{"compound": "trigonal Si3N4(10-10) grown on orthorhombic AlInN2(100) [wurtzite (11-20)]", "method": "r2SCAN+rVV10 with HSE06 band edges", "valence offset (film less substrate) [eV]": -0.147, "conduction offset (film less substrate) [eV]": 3.48}
{"compound": "Cs2KTiF6", "space_group": "Immm", "method": "r2SCAN+U", "site moments (Ti) [μB]": 0.72}
{"compound": "Sc3Ni4", "space_group": "R-3", "method": "DFT (r2SCAN)", "mean Bader basin volume (Sc) [Å³]": 10.5, "mean Bader basin volume (Ni) [Å³]": 18.1}
{"compound": "Sc4GaTeSe2", "space_group": "P2/m", "method": "DFT (r2SCAN)", "resistivity times mean free path along worst axis [×10⁻¹⁶ Ω m²]": 27.9}
{"compound": "V6FePt", "space_group": "Pm-3", "method": "DFT (r2SCAN)", "states at the Fermi level per eV per atom of its element (V 3d)": 0.68, "states at the Fermi level per eV per atom of its element (Fe 3d)": 0.47, "states at the Fermi level per eV per atom of its element (Pt 5d)": 0.16}
{"compound": "Mg3Sb2", "space_group": "P2_13", "system": "temperature: 300, bands: hse06, carriers: electrons, doping: 19", "method": "perturbation theory (r2SCAN)", "electronic permittivity, as AMSET was given it": 9.2}
{"compound": "ThB4O8", "space_group": "C2/c", "method": "DFT (r2SCAN)", "shear modulus [GPa]": 120, "Young's modulus [GPa]": 292, "Poisson ratio": 0.21, "density [g/cm³]": 5.95, "hydrostatic bulk modulus [GPa]": 166, "universal anisotropy index": 0.41}
{"compound": "PbVS3", "space_group": "Cmc21", "system": "spins ferromagnetic", "method": "DFT (r2SCAN)", "remark": "doubtful: it includes the strain energy of another functional's geometry", "formation energy [eV per atom]": -0.81}
{"compound": "P63/mmc MoSe2(0001) on I4/mmm SnF4(001)", "method": "r2SCAN+rVV10 with HSE06 band edges", "valence offset (film less substrate) [eV]": 5.19, "conduction offset (film less substrate) [eV]": 1.04}
{"compound": "Cs2H2SiP4O14", "space_group": "P-1", "method": "DFT (r2SCAN)", "elastic constant (C45) [GPa]": -0.1, "elastic constant (C46) [GPa]": -1.8, "elastic constant (C56) [GPa]": -2.8}
{"compound": "SrCa2CuFe2O7", "space_group": "P4/mmm", "method": "r2SCAN+U", "largest atomic moment [μB]": 3.74, "magnetisation [T]": 0.00, "lead of parallel spins over the best other order [meV per magnetic atom]": -328}
{"compound": "orthorhombic DyAlO3", "system": "(001) face, top layer 2 O, then O", "method": "DFT (r2SCAN)", "remark": "4f levels left out", "filled surface states above valence top [eV]": 0.50, "empty surface states below conduction bottom [eV]": 1.80, "tensile surface stress averaged over directions [N/m]": 2.7}